Calculated properties

HgZn4STe4 (R3m) was studied in HSEsol, where its volume of the unit cell (hexagonal axes, 30 atoms) equals 818.6 Å³.